Calculated properties

Crystal  Space group  Case  Theory  Remark  Result
LuYO4  -  (010) film, about 7 Å thick (on the ordered crystal's own axes), with La for the outermost Lu  r2SCAN  -  theoretical band gap 3.23 eV
TiGeO$_{4}$(100) surface  I-4m2, #119  top layer TiGeO$_{4}$, then TiGeO$_{4}$  r2SCAN  -  outward shift δz of outer Ge atoms with respect to mid-slab -0.10 Å; outward shift δz of outer Ti atoms with respect to mid-slab -0.18 Å
Zr$_{3}$S$_{2}$Se$_{4}$  R3, #146  -1% [0001] uniaxial strain  GFN1-xTB (tight binding)  doubtful: it relaxed to a cell whose proportions differ from the given one's by over 8%  min. optical phonon freq. at Γ (imag. as negative) 47.55 cm-1
α-neodymium metaborate  -  -  r2SCAN  -  wavenumber ν̃ of the most intense IR line 1419 cm-1; intensity of the strongest IR band 2448 km/mol; IR intensity summed over all modes 10057 km/mol; wavenumber of the highest-lying longitudinal polar phonon 1570 cm-1
La$_{2}$Pd$_{2}$O$_{5}$  P4$_{2}$/m, #84  substitutional magnesium on the lanthanum site, growth conditions giving the lowest defect formation energy  r²SCAN with HSE06 band edges  further charges may be stable  formation energy E$_{f}$ of the defect with charge +1 for a Fermi level at the top of the valence band 2.50 eV; formation energy E$_{f}$ of the defect with charge 0 for a Fermi level at the top of the valence band 2.07 eV; formation energy E$_{f}$ of the defect with charge -1 for a Fermi level at the top of the valence band 2.58 eV
Li$_{7}$TaO$_{6}$  P-1, #2  -  r²SCAN+rVV10  -  V/N 8.9 Å³/atom
YZr$_{2}$N$_{3}$  P-3m1, #164  -  r2SCAN  -  minimum plasma energy over polarizations 5.39 eV; middle principal plasma frequency normalised by the highest 1; solar absorptance of a flat surface 24 %; luminous transmittance in daylight (10 nm film) 80 %; −ε′/ε″ (633 nm) 4.16; reflectance (633 nm) 87 %
PtB (platinum monoboride)  P6$_{3}$/mmc, #194  -  r2SCAN  -  min. optical phonon freq. at Γ (imag. as negative) 99.11 cm-1